Computed values

Calculations on a Nb_{i} center in tetragonal YNbO4 (space group I4_1/a) with r2SCAN with HSE06 band edges yield a unpaired electrons (charge +5) of 0.00, a unpaired electrons (charge +3) of 0.00, a unpaired electrons (charge +2) of 1, a unpaired electrons (charge +1) of 0.00, a unpaired electrons (charge 0) of 1 and a unpaired electrons (charge -1) of 0.00.

Calculations on a C_{Sb} center in half-Heusler VRuSb with r2SCAN with HSE06 band edges yield a unpaired electrons (charge +2) of 3 and a unpaired electrons (charge -1) of 0.00.

Calculations on a F_{O} center in B5 Na1 O9 Pb1 (space group P2_1/c) (4e (0.33, 0.65, 0.07)) with r2SCAN with HSE06 band edges (remark: further charges may be stable) yield a unpaired electrons (charge +1) of 0.00, a unpaired electrons (charge 0) of 1 and a unpaired electrons (charge -1) of 0.00.

Calculations on Al on C's site in Y4C7 (space group P21/c) (site 4e at 0.3 0.65 0.24) with r2SCAN with HSE06 band edges yield a unpaired electrons (charge 0) of 1 and a unpaired electrons (charge -1) of 0.00.

With r2SCAN with HSE06 band edges, we obtain for a Si_{i} center in chalcopyrite MgSiP2 (remark: further charges may be stable) a unpaired electrons (charge +3) of 1, a unpaired electrons (charge +2) of 0.00 and a unpaired electrons (charge 0) of 0.00.

With r2SCAN with HSE06 band edges, we obtain for Ba vacancy in Ba4Ga2O7 (space group P21/c) (site 4e at 0.25 0.55 0.79) a unpaired electrons (charge +2) of 0.00, a unpaired electrons (charge +1) of 1, a unpaired electrons (charge 0) of 0.00, a unpaired electrons (charge -1) of 1 and a unpaired electrons (charge -2) of 0.00.

With r2SCAN+rVV10 with HSE06 band edges, we obtain for a Cl_{Se} center in Ag1 Rb1 Se4 (space group P2_12_12_1) (on the 4a site, fractional coordinates 0.19, 0.86, 0.1) a unpaired electrons (charge +1) of 0.00, a unpaired electrons (charge 0) of 1 and a unpaired electrons (charge -1) of 0.00.

Calculations on a V_{O} center in O9 Sr3 W2 (space group C2/c) (on the 8f position with (x, y, z) = (0.16, 0.01, 0.41)) with r2SCAN with HSE06 band edges (remark: further charges may be stable) yield a unpaired electrons (charge +2) of 0.00, a unpaired electrons (charge +1) of 1 and a unpaired electrons (charge 0) of 0.00.